Calculated properties

Calculations on FeNi<sub>2</sub>O<sub>4</sub> [No. 227] with PBEsol (remark: doubtful) yield a unit cell volume of 509.8 Å³, a number of atoms in the cell of 56 and a volume per atom of 9.104 Å³. Calculations on Ni<sub>2</sub>Pd<sub>4</sub>Cu<sub>3</sub>In<sub>3</sub> [No. 139] with r²SCAN yield a volume of the conventional unit cell (Z = 2) of 347.0 Å³. Calculations on Ag<sub>2</sub>SnCdCl<sub>6</sub> [No. 146] with MACE-MPA-0 (machine-learned potential) yield a conventional cell volume (hexagonal axes) of 801.2 Å³, a number of atoms in the cell of 30 and a volume per atom of 26.71 Å³. With HSE06, we obtain for rock-salt AlP [No. 225] a cell volume of 127.5 Å³ and a number of formula units Z of 4. With r²SCAN, we obtain for LaLuRu<sub>2</sub>O<sub>6</sub> [No. 146] a unit cell volume (hexagonal axes) of 385.4 Å³ and a number of atoms in the cell of 30. With SevenNet-0 (machine-learned potential), we obtain for face-centered cubic Ir a unit cell volume (4 atoms) of 58.32 Å³. Calculations on Th<sub>3</sub>Sn<sub>2</sub>N<sub>2</sub> [No. 12] with r2SCAN+rVV10 yield a unit cell volume (Z = 2) of 345.2 Å³ and a volume per atom of 24.66 Å³. Calculations on C<sub>15</sub>H<sub>12</sub>FN<sub>3</sub>O<sub>2</sub> [No. 2] with r2SCAN+rVV10 yield a volume of the conventional unit cell of 638.2 Å³ and a number of formula units Z of 2. With Stillinger-Weber (force field), we obtain for Cd<sub>2</sub>STe [No. 115] a conventional cell volume of 116.5 Å³ and a number of formula units Z of 1. Calculations on KRbAl2O4 [I-4] with PBEsol yield a unit cell volume of 238.0 Å³, a number of formula units Z of 2 and a volume per atom of 14.88 Å³. Calculations on AuGa2 [Fm-3m] with r²SCAN yield a cell volume V (12 atoms) of 227.2 Å³ and a volume per atom of 18.93 Å³. Calculations on CaTbTl2 [P4/mmm] with r²SCAN yield a unit-cell volume of 110.9 Å³ and a number of formula units Z of 1.